RuHf6Te2 (space group P-62m, #189) | r2SCAN | DOS at EF with SOC 0.51 per eV per atom
P63/mmc Tc(0001) on Pnma SnSe(100) | r²SCAN+rVV10 (remark: this method failed a lab check: work of separation) | interfacial work of separation 1.98 J m⁻²
In2GaAs3 (space group I-4m2) | r²SCAN+rVV10 | linear pressure coefficient of Eg 90.8 meV/GPa | theoretical band gap volume deformation potential -5.83 eV | theoretical volume deformation potential of the minimum direct band gap -5.83 eV | incompressibility K 64.1 GPa
FeBON (space group Pmc21) | r2SCAN | shear modulus G 136 GPa | E-modulus 342 GPa | Poisson's ratio σ 0.26 | crystal density 4.99 g cm⁻³ | incompressibility K 235 GPa | universal anisotropy index A^U 0.51
AlZn3Sc4 (space group R-3m, #166) | PBEsol | min. optical phonon freq. at Γ (imag. as negative) 97.84 cm^-1 | phonon-limited in-plane resistivity ρab at 300 K 32.84 μΩ cm | phonon-induced electrical resistivity in the c direction at 300 K 33.11 μΩ cm | λ 0.263 | electronic mean free path ℓ at 300 K 4.934 nm
Rh2NbTa5 (space group P-4m2, #115) | r2SCAN | ε2 at 3 eV excluding the intraband (Drude) term 17 | ε2 at 5 eV excluding the intraband (Drude) term 9.9
c-BAs, beryllium at the boron position paired with hydrogen in an interstitial position (Be_B–H_i) | HSE06 | Eb (Fermi energy at the valence band edge, energy released on pairing) 1.02 eV | Eb (Fermi energy at mid-gap, energy released on pairing) 0.74 eV | Eb (Fermi energy at the conduction band edge, energy released on pairing) -0.36 eV | Eb (neutral pair from neutral constituents, energy released on pairing) 1.66 eV
IrNiO3 (space group P-1, #2) | r²SCAN+U | maximum on-site magnetic moment 1.63 μB | saturation magnetization 0.00 T
ZnCu2V (space group Pmma, #51) | r2SCAN | mean atomic volume 12.4 Å3/atom
SnFe8Hf3 (space group R3m, #160) | r²SCAN + spin-orbit coupling | spin magnetization 1.07 T
CsPOBrCl3 (space group P1, #1) | PBEsol | bulk modulus B0 7 GPa
AlSrBa2O (space group P4/mmm, #123) | r²SCAN+rVV10 | mean atoms-in-molecules (AIM) charge on Ba 1.11 e | mean atoms-in-molecules (AIM) charge on Sr 1.29 e | mean atoms-in-molecules (AIM) charge on Al -2.00 e | mean atoms-in-molecules (AIM) charge on O -1.52 e
ZnGeAsP (space group Cc, #9), arsenic-on-phosphorus antisite (AsP), under the most favorable growth conditions for the defect | r²SCAN with HSE06 band edges | midgap formation energy 0.04 eV
MnIr2 (space group Cm) | r2SCAN | crystal density 17.36 g cm⁻³ | energy relative to competing phases 46 meV atom⁻¹ | energy of cohesion 6.09 eV atom⁻¹ | Fermi-level density of states 0.64 per eV per atom
LaNaCs2Br2Cl4 (space group P4/mmm, #123), ordered P4/mmm structure with 33% unlike-atom pairs | PBEsol | theoretical electronic band gap 3.13 eV
Ga6Fe6Y (space group Immm, #71) | r2SCAN | bulk modulus B0 124 GPa
film of crystalline Ir3Zr on a-HfO2 | r²SCAN with HSE06 band edges (remark: a learned potential made the glass; doubtful) | hole Schottky barrier 3.416 eV
Ag3Sn2Si3P6 (space group I-43m), at 600 K | r2SCAN | 50% thermal conductivity accumulation frequency at 100 nm grain size 41 cm^-1 | 90% thermal conductivity accumulation frequency at 100 nm grain size 306 cm^-1
c-BN, sulfur at the nitrogen position paired with a vacancy on the nitrogen sublattice (SN–VN) | HSE06 (remark: S_N–v_N(0) can rearrange into a lower defect; S_N–v_N(-2) can rearrange into a lower defect; S_N–v_N(-2) has rearranged away from the named sites; S_N–v_N can rearrange into a lower defect) | transition level ε(2-/0) measured from the VBM 5.06 eV | transition level ε(2-/0) measured down from the CBM 0.73 eV
AlAu5 (space group Cmmm, #65) | r2SCAN | ⟨ε2^inter⟩ (800–2500 nm) 32
C6H3Cl2OTl (space group P2_1/c, #14), nitrogen at the oxygen position (NO) | DD-RSH-CAM | transition level ε(-/0) measured from the VBM 2.53 eV | transition level ε(-/0) measured down from the CBM 2.41 eV
Hf2N2Se (space group P63/mmc), Se vacancy | r²SCAN with HSE06 band edges (remark: further charges may be stable) | transition level ε(+/2+) measured from the VBM 1.08 eV | transition level ε(+/2+) measured down from the CBM 0.39 eV | transition level ε(0/+) measured from the VBM 1.44 eV | transition level ε(0/+) measured down from the CBM 0.03 eV
MgGa2Se4 (space group P-42m) | SOGGA (remark: doubtful) | static dielectric constant 10.1
InRh2Si (space group P4/mmm, #123) | r²SCAN+rVV10 | crystal density 10.01 g cm⁻³ | energy relative to competing phases 21 meV atom⁻¹ | energy of cohesion 5.46 eV atom⁻¹ | Fermi-level density of states 0.28 per eV per atom